Simulation summary

| Crystal | Symmetry | Functional | Result |
|---|---|---|---|
| RbKZn₂Cl₆ | C2/c | r2SCAN+rVV10 | theoretical direct gap Eg^dir 5.20 eV |
| ZrCo3B2 | R-3m | r2SCAN meta-GGA | interband imaginary permittivity ε″ at 3 eV 14; interband imaginary permittivity ε″ at 5 eV 10 |